Calculated properties

TaNbRuRh (I-4m2) by r²SCAN → unscreened plasma energy of free electrons 6.84 eV, least unscreened plasma energy over polarisations 6.35 eV, lowest plasmon 10.06 eV, sunlight absorbed by an opaque piece 37 %, daylight through a 10 nm film 12 %, width of hyperbolic range 0.00 eV